DFT results

compound  symmetry  case  theory  result
Ba3Al2Sb4  Pnma  -  HSEsol  formation energy per atom -0.92 eV atom⁻¹
Cs2TiW3O12  R-3m  -  DFT (r2SCAN)  hole effective mass in the ab plane 3.5 m₀; m*h,∥c 1.7 m₀
Mn2Pd5Sb  Pbam  -  DFT (r2SCAN)  volume per atom 15.8 Å³ per atom
BiNbO4  P-1  (001) surface, ending in O over Bi  DFT (r2SCAN)  surface energy per unit area 0.63 J/m²
Ti2SiC  P63/mmc  (10-10) surface  DFT (r2SCAN)  surface energy per unit area 1.93 J/m²
TaWIr2  Pmmm  -  DFT (r2SCAN)  Ta 5d contribution to N(EF) in states per eV per Ta atom 0.63; W 5d contribution to N(EF) in states per eV per W atom 0.80; Ir 5d contribution to N(EF) in states per eV per Ir atom 0.35
Fe2Pd7Pt2  P-1  -  DFT (r2SCAN)  volume per atom 14.6 Å³ per atom
Li2BaSiO4  I-42m  -  DD-r2SCANH  computed direct gap Eg,dir 8.182 eV
NiGaV3Se8  R3m  -  DFT (r2SCAN)  average self-force constant of Ni 104 N/m; average self-force constant of Ga 145 N/m; average self-force constant of V 152 N/m; average self-force constant of Se 125 N/m
ScCoZn3  P-1  -  DFT (r2SCAN)  logarithmic volume derivative of the magnetic moment 4.27; bulk modulus B 92.0 GPa
Ag2BeSnSe4  I-4  aluminum dopant on a tin site, at the allowed chemical potentials that minimize its formation energy  r2SCAN+rVV10 with HSE06 band edges  charge-state 0 formation energy (EF at the VB maximum) 0.84 eV; charge-state -1 formation energy (EF at the VB maximum) 0.90 eV
Ba3Ag2Au  Cmmm  -  DFT (r2SCAN)  ε″ (interband, 0.5 eV) 6.7; ε″ (interband, 0.75 eV) 2.5; ε″ (interband, 1 eV) 2.9; ε″ (interband, 1.25 eV) 5.0; ε″ (interband, 1.5 eV) 6.4; ε″ (interband, 2 eV) 5.3